First-principles data

AgCo2Ta2 [P4/mbm]; PET-OMat-S (machine-learned potential) (remark: without LO-TO splitting); top optical phonon: 286 cm-1
TiRuAl2 [P4/mmm]; RPA@r2SCAN; energy of formation: -0.5 eV/atom
RbCr(C2O4)2·2H2O [C2/m]; r2SCAN+U; elastic constant (C44): 11.7 GPa; elastic constant (C55): 14.7 GPa; elastic constant (C66): 10.1 GPa; elastic constant (C15): -6.6 GPa; elastic constant (C25): 4.7 GPa; elastic constant (C35): -14.3 GPa
NiYSi3 [Cmmm]; r²SCAN; resistivity rise at 300 K: 0.37 % per K; resistivity at 77 K: 4.1 μΩ cm; resistivity of 8nm wire along best of three axes at 300 K: 32 μΩ cm; current weighted mean free path at 300 K: 7.9 nm; Drude lifetime at 300 K: 9.5 fs; electronic thermal conductivity by Wiedemann Franz at 300 K: 25 W/(m K)
Th6C3N2H [C2/m]; r²SCAN; states at the Fermi level per eV per atom of its element (Th 6d): 0.51; states at the Fermi level per eV per atom of its element (Th 5f): 0.22; states at the Fermi level per eV per atom of its element (C 2p): 0.088; states at the Fermi level per eV per atom of its element (N 2p): 0.081; states at the Fermi level per eV per atom of its element (H 1s): 0.004
Pb4SBr6 [Cm]; r2SCAN+rVV10; electron mass (along b): 0.26 m_e; electron mass (at 9° from the normal to the bc plane): 0.39 m_e; electron mass (at 9° from c): 0.58 m_e
Al4PtIrSc2 [Amm2]; r²SCAN; elastic constant (C44): 47.6 GPa; elastic constant (C55): 66.7 GPa; elastic constant (C66): 96.8 GPa
Al4Ga3AgBa2 [P-4m2], neutral vacancy on the silver sublattice (VAg), in the silver-rich limit; r²SCAN; defect formation energy: 1.0 eV